Computed values

r2SCAN+rVV10 gives P63/mmc WSe2(0001) on Fm-3m SrF2(110) an ideal work of separation of 0.28 J m-2, a shortest film–substrate distance of 3.18 Å and an interface dipole (ID) of 0.23 eV.

r2SCAN+U predicts that monoclinic CaVP4O12 [C2/c] has an electron effective mass of 0.54 mₑ.

DFT-r2SCAN predicts that cubic Hf3InB(111) [Pm-3m] (terminated by half a plane of B, with Hf3In beneath) has a specific surface energy of 2.33 J m-2.

DFT-r2SCAN predicts that B20 OsSi has a computed SOC-corrected minimum direct gap of 0.36 eV. In the lab, it shows a band gap of 0.34 eV (direct).